## HfZrTi2Ni4Si4 in Cm, +1.6% uniaxial strain along [100]
r²SCAN results
maximum distance from Zr to its first-shell neighbors: 3.159 angstrom

## Mg₈PdIn₂ in Immm
r²SCAN results
EFG Vzz (Pd): 3.49 ×10²¹ V/m²
asymmetry parameter η of the Pd EFG tensor: 0.64
abs(CQ) for Pd: 55.8 MHz
highest Pd NQR frequency: 15.7 MHz
EFG Vzz (In): -3.91 ×10²¹ V/m²
asymmetry parameter η of the In EFG tensor: 0.07

## NiPd₄ZnGa₂ in P4/mmm
r²SCAN results
EFG Vzz (Pd): 2.74 ×10²¹ V/m²
asymmetry parameter η of the Pd EFG tensor: 0.14
abs(CQ) for Pd: 43.7 MHz
highest Pd NQR frequency: 13.1 MHz
EFG Vzz (Zn): 1.02 ×10²¹ V/m²
asymmetry parameter η of the Zn EFG tensor: 0.00

## ZnMoN2 in P63mc
HSE06 + spin-orbit coupling results
thermopower S (undoped, a direction, 600 K): -48 μV/K
thermopower S (undoped, a direction, 900 K): -47 μV/K
intrinsic Seebeck coefficient along the c axis at 600 K: -230 μV/K
intrinsic Seebeck coefficient along the c axis at 900 K: -190 μV/K